AgLaSSe₂Sr (Cmcm) | hybrid DFT (HSE06) | computed bandgap 2.37 eV
AuCaPd₃ (Imma) | DFT (r2SCAN) | worst-axis ρ0λ 27.8 ×10⁻¹⁶ Ω m²
LiMg (P6̄m2) | DFT (PBEsol) (remark: doubtful) | conduction-electron mean free path at 300 K 10.68 nm
Ba₃Hg₂Rh₂ (C2/m) | DFT (r2SCAN) | plasma frequency 2.14 eV | RMS Fermi velocity 2.80 ×10⁵ m/s | ρ0λ product 33.5 ×10⁻¹⁶ Ω m² | minimum plasma energy ħω_p 1.94 eV | Drude plasma energy (maximum over directions) 2.40 eV | ρ × λ (best axis) 28.1 ×10⁻¹⁶ Ω m²
NO₂Ti₂ (C2/m), wavelength: 555, thickness: 200 | DFT (PBEsol) | lowest of the three principal plasma energies 2.29 eV | intermediate principal plasma energy normalized to the largest 0.90 | width of the transparency window above the lowest plasmon 0.00 eV | spectral reflectance at 555 nm 21 % | −Re(ε)/Im(ε) at a wavelength of 555 nm 0.00 | CIELAB L* 52
YCm₄N₅ (I4/m) | DFT (r2SCAN) | Bader volume averaged over Y sites 13.3 Å³ | average Bader volume of Cm 17.6 Å³ | Bader volume averaged over N sites 14.7 Å³
GeS₂Se₂Ti (P3m1) | rVV10 | elastic stiffness c33 37.40 GPa | elastic stiffness c44 7.08 GPa | νH 0.301
calcium thioaluminate (CaAl₂S₄) (Fddd), absolute temperature 300 K | DFT (r2SCAN) | median phonon MFP for thermal transport 22 nm | median phonon group velocity (heat-carrying modes) 3.2 km/s | median heat-carrier lifetime 6.1 ps